Calculations on Ta3W2Mo in Cmmm with r²SCAN yield a unit-cell volume of 401.5 Å³ and a number of atoms in the cell of 24.
With GGA-PBEsol, we obtain for orthorhombic V$_{2}$Ni$_{3}$ in Cmcm a unit-cell volume of 226.0 Å³, a number of atoms in the cell of 20 and a volume per atom of 11.30 Å³.